r²SCAN run on La2MgZn4Ga3 in P-4m2, No. 115, (001) face, terminated by La over Ga finished: work function = 2.32 eV
r²SCAN run on Sc2Ru12P7 in P-6, No. 174 finished: formation energy = -0.79 eV per atom